{"formula": "CeNiGa", "sg": "Pnma", "xc": "r²SCAN", "unit cell volume [Å³]": 220.1, "number of formula units Z": 4}
{"formula": "cubic Ag3 Li1", "sg": "#221", "xc": "HSE06", "unit cell volume [Å³]": 68.06, "number of atoms in the cell": 4}
{"formula": "GaAlB2N4", "sg": "Cm", "xc": "PBEsol", "unit cell volume [Å³]": 132.2, "number of formula units Z": 2}
{"formula": "Sr2EuUO6", "sg": "P21/c", "xc": "r²SCAN", "unit cell volume [Å³]": 315.8, "number of atoms in the cell": 20}